First-principles data

| formula | space group | functional | remark | result |
|---|---|---|---|---|
| orthorhombic TiNbNi | Ima2, no. 46 | PET-OMat-S (machine-learned potential) | - | unit cell volume (12 atoms) 182.7 Å³ |
| orthorhombic Ga2Al2Sb3As | Fmm2, no. 42 | PET-MAD-S 1.6 (machine-learned potential) | - | unit cell volume (32 atoms) 880.2 Å³ |
| Ru2CuO6 | P42/mnm | MACE-MPA-0 (machine-learned potential) | - | unit cell volume (Z = 2) 194.3 Å³ |
| tetragonal SnF4 (stannic fluoride) | I4/mmm, no. 139 | DFT-LDA | - | unit cell volume (10 atoms) 121.8 Å³; volume per atom 12.18 Å³ |
| rhombohedral RuAl5 | R-3c, no. 167 | PET-OMat-S (machine-learned potential) | - | unit cell volume (hexagonal axes, Z = 6) 541.7 Å³ |
| Mg3La2O6 | R3m | DFT-LDA | - | unit cell volume (hexagonal axes) 495.0 Å³; number of atoms in the cell 33 |
| trigonal LiMnIrO6 | P312, no. 149 | DFT (PBEsol) | doubtful | unit cell volume (Z = 1) 95.12 Å³ |
| monoclinic InGa2Te3 | C2/m, no. 12 | PET-OMAD-S+D3(BJ) (machine-learned potential) | - | unit cell volume 695.0 Å³; number of formula units Z 4 |